Calculated properties

At the WC level, Sr2CaBN3 [P4/mmm, no. 123] shows a unit cell volume of 113.0 Å³ and a number of formula units Z of 1.